{"compound": "hexagonal HfOsSi", "space_group": "P-62m", "method": "r2SCAN", "interband part of Im ε(ω) at a photon energy of 3 eV": 20, "interband part of Im ε(ω) at a photon energy of 5 eV": 9.9}
{"compound": "cubic N2O6Zn", "space_group": "Pa-3", "system": "Ge on the N site, 1 in 8", "method": "PBEsol", "ΔE_sub [eV]": -0.42}
{"compound": "trigonal CGa2NTi4", "space_group": "P-3m1", "method": "r2SCAN", "mean net atomic charge of Ti from Bader analysis [e]": 1.49, "mean net atomic charge of Ga from Bader analysis [e]": -0.98, "mean net atomic charge of C from Bader analysis [e]": -2.06, "mean net atomic charge of N from Bader analysis [e]": -1.92}
{"compound": "rhombohedral B2CaIrO6", "space_group": "R-3", "method": "r2SCAN", "formation energy [eV atom⁻¹]": -2.25}
{"compound": "trigonal Cl6KPuZn", "space_group": "P-31c", "method": "r²SCAN+rVV10", "nearest-neighbour Zn–Cl distance [angstrom]": 2.47, "nearest-neighbour Pu–Cl distance [angstrom]": 2.73, "nearest-neighbour K–Cl distance [angstrom]": 3.08}
{"compound": "hexagonal Ag3AsCa3P2", "space_group": "P-62m", "method": "r2SCAN", "interband part of Im ε(ω) at a photon energy of 3 eV": 19, "interband part of Im ε(ω) at a photon energy of 5 eV": 7.6}
{"compound": "LaY3", "space_group": "Cmmm", "method": "r2SCAN", "ρλ along the worst axis [×10⁻¹⁶ Ω m²]": 20.5}
{"compound": "orthorhombic BaIrO2", "space_group": "Cmcm", "method": "r2SCAN", "Ba 5d PDOS at EF (states/eV/Ba atom)": 0.030, "Ir 5d PDOS at EF (states/eV/Ir atom)": 0.56, "O 2p PDOS at EF (states/eV/O atom)": 0.15}
{"compound": "CuNbO3", "space_group": "C2/m", "system": "+2.4% biaxial strain in the (001) plane", "method": "r2SCAN", "distance from oxygen to the furthest atom in its first coordination sphere [angstrom]": 2.099, "ε⊥ (normal to the (001) plane) [%]": -0.713}
{"compound": "Sc4MgRuGa2", "space_group": "R-3m", "method": "r2SCAN", "remark": "metallic, and in good metals electrons carry most of the heat", "bulk/shear modulus ratio": 2.00, "longitudinal speed of sound [km/s]": 5.43, "speed of sound (transverse waves) [km/s]": 2.98, "mean sound speed [km/s]": 3.32, "Debye temp. [K]": 372, "amorphous limit of the lattice thermal conductivity [W m-1 K-1]": 0.90}
{"compound": "orthorhombic NbRh2Sb2Y", "space_group": "Pmn2_1", "method": "r2SCAN", "remark": "signs depend on the cell's orientation", "piezoelectric charge coefficient d15 [pC/N]": 3.7, "piezoelectric charge coefficient d24 [pC/N]": -0.4, "piezoelectric charge coefficient d31 [pC/N]": 1.9, "piezoelectric charge coefficient d32 [pC/N]": -1.3, "piezoelectric charge coefficient d33 [pC/N]": 0.6}
{"compound": "tetragonal As4BeMgSn2", "space_group": "I-4", "method": "HSE06", "optical dielectric constant": 10.4, "real part of the refractive index": 3.22, "birefringence δ": 0.005, "below-bandgap Fresnel reflectance": 0.277, "clamped-ion polarisability [Å³ per formula unit]": 35.5}